When lutetium bismuth oxide (Lu₃BiO₃) (space group C2/m) (at 300 K) is calculated with r2SCAN, the frequency ω at which the normalized cumulative κ_L reaches 50% is 49 cm^-1 and the frequency ω at which the normalized cumulative κ_L reaches 90% is 173 cm^-1.

When aluminum chromium molybdenum oxide (AlCrMoO₆) (space group P4₂nm) (at 600 K) is calculated with r²SCAN+U, the frequency ω at which the normalized cumulative κ_L reaches 50% is 102 cm^-1 and the frequency ω at which the normalized cumulative κ_L reaches 90% is 271 cm^-1.

When wurtzite-stannite Cu2HgGeS4 (space group Pmn21) (at 300 K) is calculated with r2SCAN, the frequency ω at which the normalized cumulative κ_L reaches 50% is 25 cm^-1 and the frequency ω at which the normalized cumulative κ_L reaches 90% is 72 cm^-1.

When calcium zinc arsenide (CaZn₂As₂) (space group P3̄m1) (at 300 K) is calculated with r2SCAN, the frequency ω at which the normalized cumulative κ_L reaches 50% is 51 cm^-1 and the frequency ω at which the normalized cumulative κ_L reaches 90% is 152 cm^-1.

We ran r²SCAN+U on magnesium cobalt gallium oxide (MgCoGaO₄) (space group P4₁22) (at 300 K) and found that its frequency ω at which the normalized cumulative κ_L reaches 50% is 91 cm^-1 and its frequency ω at which the normalized cumulative κ_L reaches 90% is 177 cm^-1.